According to r2SCAN+rVV10, a random alloy of In0.625Mo0.375P [F-43m] (remark: The cell didn't keep the structure that is given, since its atoms lie 0.42 Å (rms) from their sites, so its values are those of a distorted form) has an average length of the indium–phosphorus bonds in this structure of 2.56 Å and an average length of the molybdenum–phosphorus bonds in this structure of 2.41 Å.